Computed values

Compound, Space group, System, Method, Remark, Result
orthorhombic Pt2CuGa, "Cmmm, No. 65", -, PET-MAD-S 1.6 (machine-learned potential), -, average volume per atom 14.0 A^3/atom
rhombohedral Hf2AuC, "R-3m, No. 166", -, r2SCAN, -, ρλ along the worst axis 32.0 ×10⁻¹⁶ Ω m²
cubic ScF3, "Pm-3m, No. 221", -, r2SCAN, -, highest polar longitudinal optical phonon frequency 672 cm⁻¹
orthorhombic YCoAl2, "Cmcm, No. 63", +1.5% uniaxial deformation along [100], MS-PBEl, -, average volume per atom 17.8 A^3/atom
Y3Ag3SnS8, R-3m, -, HSE06, -, theoretical band-gap energy 1.05 eV
monoclinic C3H5N5, "P21/c, No. 14", -, r2SCAN+rVV10, -, energy above the convex hull 299 meV per atom; crystal binding energy relative to isolated atoms 4.45 eV/atom; mass per unit volume 1.65 g/cm^3
orthorhombic Cs3CoO3, "Cmcm, No. 63", -, HSE06, -, theoretical band-gap energy 3.53 eV
tetragonal Sr(AsF6)2, "I-42d, No. 122", -, r2SCAN, -, 4s-projected electron count per As site in the occupied bands 0.6; As 4s-band center vs. VBM (occupied states) -8.22 eV; 4p-projected electron count per As site in the occupied bands 0.9; As 4p-band center vs. VBM (occupied states) -4.45 eV; 2p-projected electron count per F site in the occupied bands 5.6; F 2p-band center vs. VBM (occupied states) -1.64 eV
Pr2IrAg, P21/m, -, r2SCAN, -, average volume per atom 26.0 A^3/atom
monoclinic C13H23BrO, "P21, No. 4", -, r2SCAN+rVV10, -, electric field gradient Vzz at O -17.4 ×10²¹ V/m²; EFG asymmetry parameter η at the O site 0.89; modulus of the oxygen nuclear quadrupole coupling e²Qq/h 10.8 MHz; maximum oxygen nuclear quadrupole resonance (NQR) frequency 2.90 MHz; electric field gradient Vzz at Br 63.6 ×10²¹ V/m²; EFG asymmetry parameter η at the Br site 0.03
tetragonal Fe2Rh9Ir, "P4/mmm, No. 123", -, r2SCAN, -, theoretical band-gap energy 0.00 eV
orthorhombic BaAl4O7, "Pmn21, No. 31", "neutral vacancy on the Al sublattice (V_Al), Wyckoff position 4b (0.25, 0.18, 0.47), in the Al-rich limit", r2SCAN, -, unrelaxed defect formation energy 13.70 eV; change in total magnetic moment 1 μB
NaLaGa4S8, Fddd, "Zr on La's site, site 8a at 0.12 0.12 0.12", r2SCAN with HSE06 band edges, -, no-phonon line energy for hole trapping by the defect in charge state 0 2.02 eV; reorganization energy for hole capture by the q = 0 defect 0.31 eV; mean energy of the phonons coupled to hole capture by a centre of charge 0 32 meV; lower limit on the Huang–Rhys factor for hole capture by a center of charge 0 9.8; crossing-point barrier for nonradiative multiphonon hole capture by the center in charge state 0 2.33 eV; peak emission energy Eem for hole capture at charge 0 (if radiative) 1.71 eV
cubic LiCuTe, "F-43m, No. 216", -, HSE06, -, E_form -0.66 eV/atom
rhombohedral Y3Ag3TeS8, "R-3m, No. 166", hole transport, r2SCAN + SOC, -, thermoelectric power (TEP) at room temperature with doping of 1e+18 per cubic centimetre 554 uV/K; thermoelectric power (TEP) at room temperature with doping of 1e+19 per cubic centimetre 358 uV/K; thermoelectric power (TEP) at room temperature with doping of 1e+20 per cubic centimetre 176 uV/K; thermoelectric power (TEP) at room temperature with doping of 1e+21 per cubic centimetre 60 uV/K
tetragonal Zr2NbGe2, "P4/mbm, No. 127", -, r2SCAN, -, ρλ product 20.3 10⁻¹⁶ Ω m²; ρ × λ (best axis) 19.3 10⁻¹⁶ Ω m²; resistivity–mean free path product along the least favorable axis 22.7 10⁻¹⁶ Ω m²; spin polarization of the current (negative for minority spin) 0.00 %
CaLaBiTe, R3m, holes, r2SCAN + SOC, "The undoped crystal's own electrons and holes change the coefficient by 10 μV/K or more up to 10¹⁹ per cm³ at 300 K, up to 10¹⁹ at 600 K and up to 10²⁰ at 900 K, and the second set's often at heavier doping and lower temperature too. Those values, of which some even have their sign reversed, hang on the gap, and on giving electrons and holes the same relaxation time. r2SCAN usually makes a gap too narrow. HSE06 gives these bands a gap of 0.14 eV", thermoelectric power (TEP) at 900 K with doping of 1e+18 per cubic centimetre -96 uV/K; thermoelectric power (TEP) at 900 K with doping of 1e+19 per cubic centimetre -67 uV/K; thermoelectric power (TEP) at 900 K with doping of 1e+20 per cubic centimetre 125 uV/K; thermoelectric power (TEP) at 900 K with doping of 1e+21 per cubic centimetre 83 uV/K
Pt2Al3, P-3m1, "Ta substituting for Al (6-fold site), 1 in 18", AM05, doubtful: it includes the strain energy of another functional's geometry, substitution energy E_sub 2.34 eV
monoclinic Zn5As2S10, "C2, No. 5", -, r2SCAN, -, E_form -0.54 eV/atom
monoclinic Ca2GaIrO6, "C2/m, No. 12", -, r2SCAN, -, band gap pressure coefficient -4.7 meV/GPa; theoretical volume deformation potential of the band gap aV 0.86 eV; theoretical volume deformation potential of the minimum direct band gap 0.69 eV; d ln M/d ln V 0.28; bulk modulus 182 GPa
tetragonal Ca5Bi2O2, "P4/mmm, No. 123", -, r2SCAN, -, stiffness matrix element C33 108.5 GPa; stiffness matrix element C44 35.55 GPa; Poisson's ratio (Voigt–Reuss–Hill average) 0.236; longitudinal wave velocity of the polycrystalline aggregate 4.554 km s⁻¹; transverse elastic wave velocity in the polycrystal 2.679 km s⁻¹; Debye temperature ΘD from the average sound velocity 305.6 K
BaPt6Ga4, P-6m2, -, r2SCAN, -, unscreened Drude plasma energy 3.82 eV; lowest principal unscreened plasma frequency 3.72 eV; energy of the lowest plasmon mode 12.55 eV; plasmonic quality factor −ε1/ε2 at 633 nm 0.14; fraction of incident sunlight absorbed by an opaque specimen 42 %; luminous transmittance of a 10 nm thick film 24 %
ScVCu4Zn2, P4/mmm, -, r2SCAN, -, elastic modulus c11 231 GPa; elastic modulus c12 30.0 GPa; elastic modulus c13 105 GPa; elastic modulus c33 167 GPa; elastic modulus c44 86.3 GPa; elastic modulus c66 16.8 GPa
CoNi9Zn2, P4/mmm, -, r2SCAN, -, ε2^inter(0.5 eV) 76; ε2^inter(0.75 eV) 95; ε2^inter(1 eV) 69; ε2^inter(1.25 eV) 40; ε2^inter(1.5 eV) 26; ε2^inter(2 eV) 21
tetragonal CaNiAgGe2, "I-4m2, No. 119", -, r2SCAN, -, unscreened Drude plasma energy 5.16 eV; lowest principal unscreened plasma frequency 4.77 eV; energy of the lowest plasmon mode 13.69 eV; fraction of incident sunlight absorbed by an opaque specimen 44 %; luminous transmittance of a 10 nm thick film 40 %; hyperbolic spectral bandwidth Δ(ħω) 0.00 eV
Mn5OF11, P1, -, r2SCAN+U, -, energy above the convex hull 63 meV per atom; mass per unit volume 3.65 g/cm^3
monoclinic Cr2MoF8, "C2/m, No. 12", -, r2SCAN+U, -, elastic modulus c44 25.2 GPa; elastic modulus c55 16.2 GPa; elastic modulus c66 26.4 GPa; elastic modulus c15 -22.2 GPa; elastic modulus c25 5.0 GPa; elastic modulus c35 -4.6 GPa
monoclinic Pd5B2, "C2/c, No. 15", "(100) surface plane, Pd termination above B", r2SCAN, -, direction-averaged surface stress (tensile positive) 2.2 N/m
cubic Mn2NbAl, "Fm-3m, No. 225", -, r2SCAN, -, E_form -0.23 eV/atom
orthorhombic Sr3GeO, "Imma, No. 74", -, r2SCAN+rVV10, has imaginary modes, "most negative vibrational frequency of the lattice -24 cm⁻¹; upper limit of the phonon spectrum 379 cm⁻¹; ωLO,max at Γ 360 cm⁻¹"
SrVF7, P21/m, -, r2SCAN, without LO-TO splitting, highest phonon wavenumber at q = 0 (without LO–TO splitting) 676 cm⁻¹
monoclinic RbKAgCl3, "P21/m, No. 11", -, r2SCAN + SOC, -, magnitude of the valence-band spin splitting 0.00 meV; valence-band spin-splitting constant 0.00 eV Å; conduction-band spin splitting 0.00 meV; conduction-band spin-splitting coefficient α 0.00 eV Å